{"formula": "ScAs(100)/SrO2(001) interface", "xc": "r2SCAN+rVV10", "shortest distance across [Å]": 1.80, "interface dipole [eV]": 0.15}
{"formula": "I4/mmm Pt2Si(100) on Fdd2 Ba3P4(110)", "xc": "r2SCAN+rVV10", "shortest distance across [Å]": 2.36}
{"formula": "Na(110)/ZnTe(110) interface", "xc": "r2SCAN+rVV10", "shortest distance across [Å]": 3.01, "interface dipole [eV]": -1.80}
{"formula": "SrRuO3(100)/SrCN2(01-12) interface", "xc": "r2SCAN+rVV10", "shortest distance across [Å]": 2.09, "interface dipole [eV]": 1.96}